DFT results

DFT (r2SCAN) run on Pd3Ga4 (Im-3m) finished: mass per unit volume = 8.86 g/cm³, crystal binding energy relative to isolated atoms = 3.83 eV per atom, density of states at the Fermi energy = 0.374 per eV per atom
DFT (r2SCAN) run on K3VO4 (P213) finished: mass per unit volume = 2.73 g/cm³, E_compound − E_competing phases = 17 meV per atom, crystal binding energy relative to isolated atoms = 4.68 eV per atom
DFT (r2SCAN) run on ThRh (Cmcm) finished: mass per unit volume = 11.99 g/cm³, crystal binding energy relative to isolated atoms = 6.69 eV per atom, density of states at the Fermi energy = 0.58 per eV per atom
r²SCAN+rVV10 run on Li3AlSb2 (Ibam) finished: mass per unit volume = 3.73 g/cm³, E_compound − E_competing phases = 33 meV per atom, crystal binding energy relative to isolated atoms = 2.92 eV per atom
DFT (PBE) run on KLaSe2 (R-3m) finished: mass per unit volume = 4.24 g/cm³, E_compound − E_competing phases = -137 meV per atom, crystal binding energy relative to isolated atoms = 4.41 eV per atom
DFT (r2SCAN) run on CaLa3H8 (Pm-3m) finished: mass per unit volume = 4.38 g/cm³, E_compound − E_competing phases = 18 meV per atom, crystal binding energy relative to isolated atoms = 3.42 eV per atom, density of states at the Fermi energy = 0.35 per eV per atom
r²SCAN+U run on Mn3F8 (P-1) finished: mass per unit volume = 3.56 g/cm³, E_compound − E_competing phases = 15 meV per atom
r²SCAN+rVV10 run on CsCuSc2O4 (P-6m2) finished: mass per unit volume = 5.09 g/cm³, E_compound − E_competing phases = 107 meV per atom, crystal binding energy relative to isolated atoms = 5.84 eV per atom